Calculated properties

lithium metavanadate (P2<sub>1</sub>/c) by r2SCAN+rVV10 → depth of the self-trapped hole's level 2.27 eV, hole self-trapping energy 0.874 eV
Pt<sub>9</sub>Pd<sub>2</sub>Sb (P4/mmm), neutral Pd-on-Pt antisite (site 4 of 4), supercell size: 24 atoms, reference: pure elements by DFT-r2SCAN → formation energy -0.24 eV